Calculated properties

In2Ag4MgSr [R-3m] by r2SCAN meta-GGA → field gradient Vzz (Sr) -0.61 ×10²¹ V/m², field gradient's asymmetry (Sr) 0.00, quadrupole coupling size (Sr) 4.51 MHz, highest NQR line (Sr) 0.752 MHz, field gradient Vzz (Mg) 0.25 ×10²¹ V/m², field gradient's asymmetry (Mg) 0.00